DFT results

## C12H12CdCl2N2O2 in P-1, S_O defect, chemical potentials set by the host's decomposition products
r²SCAN+rVV10 with HSE06 band edges results
formation energy (E_F = E_g/2): 0.93 eV

## In2Te2Se in Cc, Vac_Se defect, in the growth limit that most favours this defect
r²SCAN+rVV10 with HSE06 band edges results
formation energy (E_F = E_g/2): 0.61 eV

## Ga3AlSb4 in P-43m, Mg_Ga defect, in the growth limit that most favours this defect
r²SCAN+rVV10 with HSE06 band edges results
formation energy (E_F = E_g/2): 0.30 eV

## NbSeCl3 in P2/c, H_i defect, in the growth limit that most favours this defect
r²SCAN+rVV10 with HSE06 band edges results
formation energy (E_F = E_g/2): 1.74 eV

## Ag2TeS3 in Cc, Sr_Ag defect, 4a site (0.0, 0.28, 0.46), most favorable growth conditions for the defect
r²SCAN with HSE06 band edges results
formation energy (E_F = E_g/2): 0.81 eV

## CsAsSe2 in Pbca, Vac_Se defect, 8c site (0.14, 0.03, 0.42), most favorable growth conditions for this defect
r²SCAN+rVV10 with HSE06 band edges results
remark: further charges may be stable
formation energy (E_F = E_g/2): 1.14 eV

## Sr2InTaO6 in I4/m, Li on Sr's site, in the growth that favours it most
r²SCAN with HSE06 band edges results
remark: The perfect crystal gains by a distortion that a defect or a carrier set off in another calculation, so it is probably unstable at 0 K, and these numbers are for the undistorted form
formation energy (E_F = E_g/2): 0.36 eV

## MgCdTe2 in Pmc21, Co_Mg defect, in the growth limit that most favours this defect
r²SCAN+rVV10 with HSE06 band edges results
formation energy (E_F = E_g/2): 0.54 eV

## BaYCuSe3 in Cmcm, Co_Cu defect, in the growth limit that most favours this defect
r²SCAN+rVV10 with HSE06 band edges results
remark: further charges may be stable
formation energy (E_F = E_g/2): 0.26 eV

## MgBeO2 in Pna21, Be_i defect, in the growth limit that most favours this defect
r²SCAN with HSE06 band edges results
remark: further charges may be stable
formation energy (E_F = E_g/2): 0.74 eV

## Ag2AlBS4 in I-4, H_i defect, in the growth limit that most favours this defect
r²SCAN with HSE06 band edges results
formation energy (E_F = E_g/2): 1.68 eV

## BS2 in P21/c, As_S defect, site 4e, (x, y, z) = (0.39, 0.74, 0.78), μ limit with the lowest defect E_form
r²SCAN+rVV10 with HSE06 band edges results
formation energy (E_F = E_g/2): 1.22 eV

## Ca3Zn3Te2O12 in Ia-3d, Ca_Zn defect, in the growth limit that most favours this defect
r²SCAN with HSE06 band edges results
formation energy (E_F = E_g/2): 1.44 eV

## BaCuScS3 in Cmcm, Mg_Sc defect, in the growth limit that most favours this defect
r²SCAN with HSE06 band edges results
formation energy (E_F = E_g/2): -0.14 eV

## PbSb2O6-type CaSb2O6 in P-31m, Tm_Ca defect, in the growth limit that most favours this defect
r²SCAN with HSE06 band edges results
remark: further charges may be stable
formation energy (E_F = E_g/2): -0.59 eV

## stillwellite-type BaBPO5, Ge_B defect, in the growth limit that most favours this defect
r²SCAN with HSE06 band edges results
remark: further charges may be stable
formation energy (E_F = E_g/2): 1.96 eV